Calculated properties

At the r2SCAN level, monoclinic Be2MgK2Se4 in C2/m shows an avg. Bader vol. (K) of 21.3 Å^3, an avg. Bader vol. (Mg) of 6.1 Å^3, an avg. Bader vol. (Be) of 2.5 Å^3 and an avg. Bader vol. (Se) of 37.9 Å^3.

At the r²SCAN+rVV10 level, monoclinic AmAgBaS3 in C2/m shows an avg. Bader vol. (Ag) of 21.1 Å^3, an avg. Bader vol. (Ba) of 25.9 Å^3, an avg. Bader vol. (Am) of 20.0 Å^3 and an avg. Bader vol. (S) of 27.5 Å^3.

At the r2SCAN level, orthorhombic AlPt3Rh in Cmcm shows an avg. Bader vol. (Rh) of 15.3 Å^3, an avg. Bader vol. (Pt) of 17.5 Å^3 and an avg. Bader vol. (Al) of 5.0 Å^3.

According to r2SCAN, Ta12O29(PO4) in C2 has an avg. Bader vol. (Ta) of 9.3 Å^3, an avg. Bader vol. (P) of 2.7 Å^3 and an avg. Bader vol. (O) of 15.0 Å^3.

At the r2SCAN level, orthorhombic Cd2RhSr in Cmcm shows an avg. Bader vol. (Sr) of 19.8 Å^3, an avg. Bader vol. (Rh) of 24.6 Å^3 and an avg. Bader vol. (Cd) of 25.1 Å^3.

According to r2SCAN, Ti2Co2Ir2ZnIn in P-4m2 has an avg. Bader vol. (Ti) of 9.2 Å^3, an avg. Bader vol. (Co) of 13.2 Å^3, an avg. Bader vol. (Ir) of 21.5 Å^3, an avg. Bader vol. (Zn) of 11.2 Å^3 and an avg. Bader vol. (In) of 14.6 Å^3.

At the r2SCAN level, rhombohedral Al2IrBa2 in R-3m shows an avg. Bader vol. (Ba) of 44.0 Å^3, an avg. Bader vol. (Ir) of 43.2 Å^3 and an avg. Bader vol. (Al) of 14.4 Å^3.

According to r2SCAN, orthorhombic Sn3MgSc in Pbcm has an avg. Bader vol. (Sc) of 13.1 Å^3, an avg. Bader vol. (Mg) of 7.3 Å^3 and an avg. Bader vol. (Sn) of 32.6 Å^3.